{"formula": "HfPtGe", "sg": "Pnma, No. 62", "xc": "r²SCAN", "net magnetic moment [μB per formula unit]": 0.00}
{"formula": "Ni3RhGa3Ge", "sg": "R3, No. 146", "xc": "PBEsol", "net magnetic moment [μB per formula unit]": 0.00}
{"formula": "MgFe4Pt5", "sg": "P4/mmm", "xc": "r²SCAN", "net magnetic moment [μB per formula unit]": 14.4}
{"formula": "RbFeMo2O8", "sg": "P-3m1, No. 164", "xc": "vdW-DF3-opt2", "remark": "in its own antiferromagnetic order", "net magnetic moment [μB per formula unit]": 0.00}